DFT results

When Ba3In2WO9 in P-3m1 is calculated with r²SCAN+rVV10, the magnetic moment per formula unit is 0.00 μB.